crystal	symmetry	functional	result
La$_{2}$InRhO$_{6}$	P2$_{1}$/c	r²SCAN	hole Frohlich coupling 3.16; hole polaron binding 175 meV; hole polaron mass 4.4 m_e; mean longitudinal polar phonon 53 meV
Tm(SeO$_{3}$)Cl	Pnma	r²SCAN	hole Frohlich coupling 6.83; mean longitudinal polar phonon 44 meV
Ba2Ta6O15(SeO3)2	C2/m	r²SCAN	hole Frohlich coupling 5.41; mean longitudinal polar phonon 73 meV
Zr$_{2}$Pt$_{2}$AlSb	I-42d	r²SCAN	hole Frohlich coupling 0.524; hole polaron binding 14 meV; mean longitudinal polar phonon 26 meV
LiMoO$_{2}$(PO$_{4}$)	P2$_{1}$/c	r²SCAN	hole Frohlich coupling 8.17; mean longitudinal polar phonon 70 meV
Ag2HfS3	Cmce	r²SCAN	hole Frohlich coupling 1.15; hole polaron binding 37 meV; hole polaron mass 0.77 m_e; mean longitudinal polar phonon 31 meV
6H-silicon carbide	-	r²SCAN	hole Frohlich coupling 0.597; hole polaron binding 73 meV; hole polaron mass 1.3 m_e; mean longitudinal polar phonon 121 meV
Cu$_{2}$GaBS$_{4}$	I-4	r²SCAN	hole Frohlich coupling 0.588; hole polaron binding 26 meV; mean longitudinal polar phonon 45 meV
Zr2Ni2GaSb	I-42d	r²SCAN	hole Frohlich coupling 0.306; hole polaron binding 9.8 meV; mean longitudinal polar phonon 32 meV
MgMoO4	Cmcm	r²SCAN	hole Frohlich coupling 2.85; hole polaron binding 215 meV; hole polaron mass 2.9 m_e; mean longitudinal polar phonon 72 meV